Calculated properties

Task: estimate the r²SCAN result for Ti2NbSnN in Cmcm.
Answer: stiffness coefficient c11 217 GPa, stiffness coefficient c12 99.4 GPa, stiffness coefficient c13 170 GPa, stiffness coefficient c22 205 GPa, stiffness coefficient c23 120 GPa and stiffness coefficient c33 251 GPa

Task: estimate the r²SCAN+rVV10 result for Ba2InTaS6 in P21/c.
Answer: stiffness coefficient c11 97.8 GPa, stiffness coefficient c12 59.2 GPa, stiffness coefficient c13 65.4 GPa, stiffness coefficient c22 103 GPa, stiffness coefficient c23 51.8 GPa and stiffness coefficient c33 117 GPa

Task: estimate the r²SCAN result for KSrVO4 in Pnma (remark: elastically unstable).
Answer: stiffness coefficient c11 123 GPa, stiffness coefficient c12 31.8 GPa, stiffness coefficient c13 37.7 GPa, stiffness coefficient c22 94.0 GPa, stiffness coefficient c23 35.1 GPa and stiffness coefficient c33 121 GPa

Task: estimate the r²SCAN result for Hf3TaC4 in Cmmm.
Answer: stiffness coefficient c11 549 GPa, stiffness coefficient c12 116 GPa, stiffness coefficient c13 141 GPa, stiffness coefficient c22 589 GPa, stiffness coefficient c23 115 GPa and stiffness coefficient c33 549 GPa

Task: estimate the r²SCAN result for Ti2Pt2GeSi in Pm.
Answer: stiffness coefficient c11 299 GPa, stiffness coefficient c12 111 GPa, stiffness coefficient c13 110 GPa, stiffness coefficient c22 283 GPa, stiffness coefficient c23 126 GPa and stiffness coefficient c33 283 GPa

Q: What does r²SCAN give for TiNiIrPt in Pmmm?
A: The stiffness coefficient c44 is 190 GPa, the stiffness coefficient c55 is 162 GPa and the stiffness coefficient c66 is 167 GPa.

Q: What does r²SCAN+rVV10 give for YBi2Cu2O4Te2 in I4/mmm?
A: The stiffness coefficient c11 is 146 GPa, the stiffness coefficient c12 is 77.5 GPa, the stiffness coefficient c13 is 38.0 GPa, the stiffness coefficient c33 is 87.3 GPa, the stiffness coefficient c44 is 33.8 GPa and the stiffness coefficient c66 is 63.2 GPa.

Task: estimate the r²SCAN result for Pd3Ag3Au2 in Immm.
Answer: stiffness coefficient c11 177 GPa, stiffness coefficient c12 123 GPa, stiffness coefficient c13 133 GPa, stiffness coefficient c22 177 GPa, stiffness coefficient c23 125 GPa and stiffness coefficient c33 175 GPa

Task: estimate the r²SCAN result for Fe3Pt7 in C2/m.
Answer: stiffness coefficient c11 317 GPa, stiffness coefficient c12 194 GPa, stiffness coefficient c13 184 GPa, stiffness coefficient c22 307 GPa, stiffness coefficient c23 209 GPa and stiffness coefficient c33 310 GPa

Q: What does r²SCAN give for Zr2CoNi in P-1?
A: The stiffness coefficient c24 is 5.6 GPa, the stiffness coefficient c25 is 2.3 GPa, the stiffness coefficient c26 is 0.6 GPa, the stiffness coefficient c34 is -10.5 GPa, the stiffness coefficient c35 is -0.4 GPa and the stiffness coefficient c36 is 0.6 GPa.

Task: estimate the r²SCAN result for NdMn4Al8 in I4/mmm.
Answer: stiffness coefficient c11 230 GPa, stiffness coefficient c12 27.2 GPa, stiffness coefficient c13 33.2 GPa, stiffness coefficient c33 189 GPa, stiffness coefficient c44 72.5 GPa and stiffness coefficient c66 63.5 GPa

Q: What does r²SCAN give for BaB2S4 in Cc?
A: The stiffness coefficient c44 is 23.5 GPa, the stiffness coefficient c55 is 22.6 GPa, the stiffness coefficient c66 is 17.9 GPa, the stiffness coefficient c15 is -10.9 GPa, the stiffness coefficient c25 is -3.3 GPa and the stiffness coefficient c35 is -28.4 GPa.

Task: estimate the r²SCAN result for MgTeF6 in R-3.
Answer: stiffness coefficient c11 40.4 GPa, stiffness coefficient c12 -12.8 GPa, stiffness coefficient c13 18.1 GPa, stiffness coefficient c33 66.0 GPa, stiffness coefficient c44 38.8 GPa and stiffness coefficient c14 -18.2 GPa

Task: estimate the r²SCAN result for Mg4NF5 in C2/m.
Answer: stiffness coefficient c46 9.3 GPa

Task: estimate the r²SCAN result for Pd3As in I-4.
Answer: stiffness coefficient c11 179 GPa, stiffness coefficient c12 157 GPa, stiffness coefficient c13 148 GPa, stiffness coefficient c33 211 GPa, stiffness coefficient c44 31.4 GPa and stiffness coefficient c66 36.8 GPa

Task: estimate the r²SCAN result for Zn5Ga4 in I4/mmm (remark: elastically unstable).
Answer: stiffness coefficient c11 50.4 GPa, stiffness coefficient c12 75.8 GPa, stiffness coefficient c13 53.2 GPa, stiffness coefficient c33 151 GPa, stiffness coefficient c44 -17.8 GPa and stiffness coefficient c66 14.4 GPa

Q: What does r²SCAN+rVV10 give for Y2AuTe in Cmcm?
A: The stiffness coefficient c11 is 115 GPa, the stiffness coefficient c12 is 40.3 GPa, the stiffness coefficient c13 is 67.6 GPa, the stiffness coefficient c22 is 119 GPa, the stiffness coefficient c23 is 62.7 GPa and the stiffness coefficient c33 is 103 GPa.

Q: What does r²SCAN give for AgMg2WO6 in P1?
A: The stiffness coefficient c45 is 1.0 GPa, the stiffness coefficient c46 is 9.5 GPa and the stiffness coefficient c56 is -3.5 GPa.

Q: What does r²SCAN+rVV10 give for Ag2CdSnSeS3 in Cm?
A: The stiffness coefficient c44 is 18.6 GPa, the stiffness coefficient c55 is 15.2 GPa, the stiffness coefficient c66 is 6.2 GPa, the stiffness coefficient c15 is 0.5 GPa, the stiffness coefficient c25 is 1.5 GPa and the stiffness coefficient c35 is 1.3 GPa.

Task: estimate the r²SCAN result for Mg2Rh2In3 in C2/m.
Answer: stiffness coefficient c46 8.6 GPa

Task: estimate the r²SCAN result for CaAl2As2 in R-3m.
Answer: stiffness coefficient c11 133 GPa, stiffness coefficient c12 29.8 GPa, stiffness coefficient c13 33.1 GPa, stiffness coefficient c33 117 GPa, stiffness coefficient c44 41.6 GPa and stiffness coefficient c14 14.4 GPa

Task: estimate the r²SCAN result for Ca8Pt2Sb in C2/m.
Answer: stiffness coefficient c46 -2.8 GPa

Q: What does r²SCAN give for CaGaP in Pnma?
A: The stiffness coefficient c44 is 40.3 GPa, the stiffness coefficient c55 is 40.7 GPa and the stiffness coefficient c66 is 38.4 GPa.

Task: estimate the r²SCAN result for ScTiCu4Sn2 in P4/mmm.
Answer: stiffness coefficient c11 195 GPa, stiffness coefficient c12 52.4 GPa, stiffness coefficient c13 102 GPa, stiffness coefficient c33 150 GPa, stiffness coefficient c44 71.9 GPa and stiffness coefficient c66 23.5 GPa

Task: estimate the r²SCAN result for HfPd3Pt4 in Immm.
Answer: stiffness coefficient c44 96.1 GPa, stiffness coefficient c55 106 GPa and stiffness coefficient c66 121 GPa

Q: What does r²SCAN give for Y4Pt2Zn in R-3m?
A: The stiffness coefficient c11 is 122 GPa, the stiffness coefficient c12 is 70.4 GPa, the stiffness coefficient c13 is 66.6 GPa, the stiffness coefficient c33 is 111 GPa, the stiffness coefficient c44 is 42.3 GPa and the stiffness coefficient c14 is 7.9 GPa.

Q: What does r²SCAN give for Sr2LaTaN4 in Pmn21?
A: The stiffness coefficient c44 is 46.1 GPa, the stiffness coefficient c55 is 42.3 GPa and the stiffness coefficient c66 is 1.4 GPa.

Task: estimate the r²SCAN result for Ca6IrPt in P-31c.
Answer: stiffness coefficient c11 42.1 GPa, stiffness coefficient c12 16.4 GPa, stiffness coefficient c13 18.2 GPa, stiffness coefficient c33 52.4 GPa, stiffness coefficient c44 16.2 GPa and stiffness coefficient c15 -0.3 GPa

Q: What does r²SCAN give for YIrAl in Pnma?
A: The stiffness coefficient c11 is 184 GPa, the stiffness coefficient c12 is 111 GPa, the stiffness coefficient c13 is 84.6 GPa, the stiffness coefficient c22 is 170 GPa, the stiffness coefficient c23 is 118 GPa and the stiffness coefficient c33 is 186 GPa.

Q: What does r²SCAN give for barium zinc fluoride in Pnma?
A: The stiffness coefficient c44 is 28.7 GPa, the stiffness coefficient c55 is 18.4 GPa and the stiffness coefficient c66 is 44.3 GPa.

Q: What does r²SCAN give for AgPdF3 in P21/m?
A: The stiffness coefficient c44 is 25.6 GPa, the stiffness coefficient c55 is 21.6 GPa, the stiffness coefficient c66 is 18.7 GPa, the stiffness coefficient c15 is -14.5 GPa, the stiffness coefficient c25 is -7.8 GPa and the stiffness coefficient c35 is -15.0 GPa.

Q: What does r²SCAN give for Sc2ZnGa8 in P4/mmm?
A: The stiffness coefficient c11 is 122 GPa, the stiffness coefficient c12 is 34.8 GPa, the stiffness coefficient c13 is 74.5 GPa, the stiffness coefficient c33 is 86.3 GPa, the stiffness coefficient c44 is 31.7 GPa and the stiffness coefficient c66 is 29.2 GPa.